| Crystal | Symmetry | Case | Functional | Remark | Result |
|---|---|---|---|---|---|
| monoclinic Au$_{11}$CaIn | C2/m | - | r2SCAN | - | number of electrons in occupied 5d states per Au atom 9.8; DOS-weighted average of E − E$_F$ over occupied Au 5d states -4.39 eV; number of electrons in occupied 5s states per In atom 1.3; DOS-weighted average of E − E$_F$ over occupied In 5s states -6.75 eV; number of electrons in occupied 5p states per In atom 2.6; DOS-weighted average of E − E$_F$ over occupied In 5p states -4.17 eV |
| tetragonal Cu$_9$Pd$_2$Pt | P4/mmm | - | r2SCAN | metallic, and in good metals electrons carry most of the heat | bulk-to-shear modulus ratio 3.17; longitudinal sound velocity v$_L$ 4.78 km/s; shear-wave speed c$_s$ 2.25 km/s; mean sound speed 2.54 km/s; Θ$_D$ 326 K; theoretical minimum κ$_L$ 0.96 W m⁻¹ K⁻¹ |
| hexagonal Na$_3$Sb(10$\bar{1}$0)/rhombohedral Al$_2$O$_3$(01$\bar{1}$2) | - | - | r2SCAN+rVV10 | - | work of separation per unit area 0.696 J/m^2; smallest cross-interface atomic separation 2.14 Å; interfacial dipole -1.32 eV |
| orthorhombic Au$_6$InMg$_5$ | Immm | - | r2SCAN | - | Fermi-level density of states g(E$_F$) in the presence of SOC 0.25 per eV per atom |
| tetragonal O$_4$TcZr | I4$_1$md | - | r2SCAN | - | largest altermagnetic splitting between spin-up and spin-down bands 0.52 eV; average AM spin splitting 0.119 eV; stabilization energy of the best altermagnetic state over the best non-altermagnetic state 16.7 meV per magnetic atom |
| Ag3AsSe4 | P-43m | - | rSCAN | - | volume 26 Å³/atom |
| monoclinic Ag$_2$Cu$_3$Ir | P2/m | - | RPA@r2SCAN | - | E$_f$ 0.2 eV per atom |
| rhombohedral Cl$_6$ReSr | R$\bar{3}$ | - | r2SCAN+rVV10 | - | electron density-of-states effective mass 5.5 m0; 300 K effective density of conduction-band states N$_C$ 3.3e+20 cm^-3; energy separation to the next conduction band of the same spin 0.01 eV; m$_h$* 4.6 m0; hole density-of-states effective mass 4.7 m0; hole effective density of states (Nv) at 300 K 2.5e+20 cm^-3 |
| hexagonal AgAu$_6$Sn | P$\bar{6}$m2 | - | r2SCAN | - | real part ε$_1$ of the complex permittivity for 633 nm light -18; imaginary relative permittivity (2nk) at 633 nm 14 |
| Ag2GeTe2S | Cmc21 | - | HSE06+D3 | - | E$_f$ -0.1 eV per atom |
| orthorhombic B$_4$Ca$_2$Ir$_2$Rh$_3$ | Fmmm | - | r2SCAN | - | reflectivity for light of wavelength 450 nm 46 %; reflectivity for light of wavelength 550 nm 45 %; reflectivity for light of wavelength 633 nm 51 %; reflectivity for light of wavelength 650 nm 53 % |
| hexagonal Nb$_3$S$_6$Sn | P6$_3$/mcm | - | r2SCAN | - | real part ε$_1$ of the complex permittivity for 633 nm light 15; imaginary relative permittivity (2nk) at 633 nm 8.3 |
| triclinic CaGeO$_5$Zr | P$\bar{1}$ | hole-type charge carriers | HSE06+SOC | - | thermopower at 300 K for a doping level of 1e+18 cm⁻³ 755 uV/K; thermopower at 300 K for a doping level of 1e+19 cm⁻³ 557 uV/K; thermopower at 300 K for a doping level of 1e+20 cm⁻³ 359 uV/K; thermopower at 300 K for a doping level of 1e+21 cm⁻³ 162 uV/K |
| C16H13ClN2O3 | Cc | - | r2SCAN+rVV10 | - | energy above the ground-state hull 273 meV atom⁻¹; cohesive energy (E$_{coh}$) 5.11 eV per atom; ρ 1.54 g cm⁻³ |
| TaMnIr2 | Fm-3m | - | r2SCAN | - | E$_f$ -0.5 eV per atom |
| P4/mmm MnAl(101) on P-3m1 SrMg2N2(10-11) | - | - | r2SCAN+rVV10 with HSE06 band edges | this method failed a lab check: a barrier's change between two metals on one substrate | barrier height Φ$_{Bn}$ 2.14 eV; barrier height Φ$_{Bp}$ 0.80 eV |
| triclinic C$_{21}$H$_{14}$BrClN$_2$ | P$\bar{1}$ | O$_{\mathrm{Cl}}$ | r2SCAN+rVV10 with HSE06 band edges | - | zero-phonon line for hole capture in charge state -1 2.20 eV; relaxation energy for hole capture in charge state -1 0.18 eV; ⟨ħω⟩ (h⁺ capture, initial q = -1) 85 meV; emission peak energy for radiative hole capture in charge state -1 2.01 eV; free-to-bound emission linewidth at 300 K (hole capture in charge state -1) 0.31 eV |
| trigonal CaCu$_2$S$_2$ | P$\bar{3}$m1 | V$_{\mathrm{Cu}}$ | a hydrogen-like model (on r2SCAN's band mass) | a hydrogen-like estimate | defect acceptor level above the valence band edge 0.07 eV; ionisation energy of the defect's deepest level with respect to the closer band edge 0.07 eV |
| tetragonal AsCa$_2$ | I4/mmm | - | HSE06+SOC | - | S$_{undoped}$(300 K) -296 uV/K; S$_{undoped}$(600 K) -178 uV/K; S$_{undoped}$(900 K) -142 uV/K |
| Y3CuSn2 | Pnma | - | r2SCAN | - | average Bader volume of Y 18.5 Å^3; average Bader volume of Cu 22.5 Å^3; average Bader volume of Sn 39.0 Å^3 |
| A-phase O$_2$V | P4/ncc | O 1s, reference: IrO2, in space group 136 | r2SCAN | - | initial-state core-level shift -1.05 eV |
| monoclinic Cl$_8$Na$_2$PaPb | P2/m | - | r2SCAN+rVV10 | - | number of electrons in occupied 6s states per Pb atom 2.0; band center ε_6s − E$_{VBM}$ of occupied Pb states -7.59 eV; number of electrons in occupied 6p states per Pb atom 1.2; number of electrons in occupied 6d states per Pa atom 2.1; number of electrons in occupied 5f states per Pa atom 1.8; band center ε_5f − E$_{VBM}$ of occupied Pa states -1.56 eV |
| tetragonal Br$_4$CsInK$_2$ | I4/mmm | at p = 2 GPa | GLLB-SC | - | CBM effective mass 0.50 m0 |
| tetragonal Al$_2$SbY$_5$ | I4/mcm | Sb-121 Mossbauer data | r2SCAN | - | chemical isomer shift of antimony with respect to InSb 1.73 mm/s; quadrupolar coupling constant at the Sb nucleus -0.63 mm/s; V$_{zz}$ at the Sb nucleus 1.43 ×10²¹ V/m²; (V$_{xx}$ − V$_{yy}$)/V$_{zz}$ at the Sb site 0.00 |
| LiNi7O8 | P-1 | - | r2SCAN | - | K$_0$ 200 GPa |
| tetragonal Br$_4$Cl$_2$Rb$_2$Tc | I4/mmm | - | HSE06 | - | calculated smallest direct gap 2.69 eV; calculated band gap with SOC 2.64 eV |
| tetragonal AsV | I4$_1$md | - | r2SCAN+rVV10 | - | volume 15 Å³/atom |
| monoclinic Nb$_5$Pt | C2/m | - | PBEsol | - | average first-shell bond length around the Nb site 2.974 Å |
| NbSiO4 | I41/amd | - | r2SCAN | - | rms displacement of Nb along c at 298 K 0.046 Å; root-mean-square displacement of niobium perpendicular to the c axis at 298 K 0.053 Å; rms displacement of Si along c at 298 K 0.045 Å; root-mean-square displacement of silicon perpendicular to the c axis at 298 K 0.061 Å; rms displacement of O along c at 298 K 0.061 Å; root-mean-square displacement of oxygen perpendicular to the c axis at 298 K 0.084 Å |
| ZrTi2N3 | Fddd | interstitial H | r2SCAN | - | H binding energy (one added atom) -1.90 eV; excess volume of the cell with one added H atom over the pristine cell 2.8 Å^3; change in total magnetic moment of the cell on adding one H atom 0.00 Bohr magnetons |
| monoclinic Nb$_2$PS$_{10}$Tl | Pc | - | HSE06 | - | calculated bandgap 2.1 eV |
| YSbO3 | R3m | - | r2SCAN | - | bulk-to-shear modulus ratio 2.86; longitudinal sound velocity v$_L$ 4.64 km/s; shear-wave speed c$_s$ 2.27 km/s; mean sound speed 2.55 km/s; Θ$_D$ 291 K; theoretical minimum κ$_L$ 0.75 W m⁻¹ K⁻¹ |